A neutral vanadium vacancy (Vac_V) in tetragonal K2MnV2O7 [P-421m] (V-rich) was studied in r2SCAN+U, where its E_form equals 10.45 eV.